Compound, Symmetry, Functional, Result
tetragonal TaRu4Al3, P4/mmm, LDA, unit cell volume (Z = 1) 107.8 Å³
orthorhombic TlPu2S6, Immm, r2SCAN, unit cell volume (Z = 2) 448.7 Å³
BaSrCl4, Pmc21, r2SCAN+rVV10, unit cell volume (12 atoms) 325.9 Å³
CuAu-ordered GaAlN2, -, PBEsol+D3(BJ), unit cell volume (4 atoms) 43.01 Å³
TaTiN2, P-6, PBEsol, unit cell volume (Z = 3) 128.4 Å³
monoclinic CsBa2SnS4Cl, P21/c, optB88-vdW, unit cell volume 1117 Å³; number of atoms in the cell 36
rhombohedral YAlO3, R32, r2SCAN, unit cell volume (hexagonal axes) 340.8 Å³; number of atoms in the cell 30; volume per atom 11.36 Å³
cubic Mn15Ni8Si6, Fm-3m, r2SCAN+rVV10, unit cell volume (Z = 4) 1452 Å³
cubic PtPdCu2, Fm-3m, EAM (force field), unit cell volume (Z = 4) 206.1 Å³
tetragonal CsRbCdZrO4, I-4, PBEsol, unit cell volume 334.6 Å³; number of atoms in the cell 16; volume per atom 20.91 Å³
monoclinic In2Pd4SnSbBi2, Cm, HSE06, unit cell volume (20 atoms) 450.7 Å³; volume per atom 22.53 Å³
tetragonal MgNi2AuN, P4/mmm, PBEsol, unit cell volume 59.32 Å³; number of atoms in the cell 5
cubic AgSb3, Pm-3m, MACE-MPA-0 (machine-learned potential), unit cell volume (Z = 1) 101.6 Å³
monoclinic Al3CrV2O12, C2/m, r2SCAN, unit cell volume (Z = 4) 758.9 Å³; volume per atom 10.54 Å³
cubic MgO, Fm-3m, PBE, unit cell volume (8 atoms) 76.48 Å³
monoclinic Cs2TlInTe2, Pm, r2SCAN+SOC, unit cell volume 546.9 Å³; number of formula units Z 2; volume per atom 45.57 Å³
tetragonal ZnSeO4, I41/a, LDA, unit cell volume 272.5 Å³; number of atoms in the cell 24
tetragonal CaZrGa, P4/nmm, r2SCAN, unit cell volume 154.2 Å³; number of formula units Z 2
tetragonal BeCu2I4, I-42m, MS0, unit cell volume (14 atoms) 412.2 Å³
orthorhombic PdNi2AgIn2, Cmmm, r2SCAN, unit cell volume (Z = 2) 213.6 Å³; volume per atom 17.80 Å³
orthorhombic YZn2Ga2, Fmmm, r2SCAN, unit cell volume 357.9 Å³; number of atoms in the cell 20; volume per atom 17.90 Å³
monoclinic CrTeS4, P2/m, r2SCAN+rVV10, unit cell volume 126.4 Å³; number of formula units Z 1
orthorhombic YNi5Al, Pnma, r2SCAN, unit cell volume (Z = 4) 368.2 Å³; volume per atom 13.15 Å³
TlGaF6, R-3, HSE06, unit cell volume (hexagonal axes) 343.5 Å³; number of formula units Z 3
hexagonal TlCuSe, P63/mmc, r2SCAN, unit cell volume 143.3 Å³; number of formula units Z 2; volume per atom 23.88 Å³
YZr2Se, P4/nmm, r2SCAN, unit cell volume (8 atoms) 194.0 Å³
rhombohedral GaAlO3, R-3, MACE-MPA-0 (machine-learned potential), unit cell volume (hexagonal axes) 280.2 Å³; number of atoms in the cell 30
SnGeSi2O8, Cmm2, SevenNet-l3i5 (machine-learned potential), unit cell volume 227.6 Å³; number of atoms in the cell 24; volume per atom 9.485 Å³
Ba5Mg, C2/m, PBEsol, unit cell volume 617.6 Å³; number of formula units Z 2
cubic LaNiO3, Pm-3m, PBEsol, unit cell volume 54.22 Å³; number of formula units Z 1
tetragonal TiRuOsGe, P4/nmm, PBE, unit cell volume (8 atoms) 113.7 Å³; volume per atom 14.21 Å³
trigonal Ag4CdAl3, P3m1, r2SCAN, unit cell volume (8 atoms) 136.6 Å³; volume per atom 17.08 Å³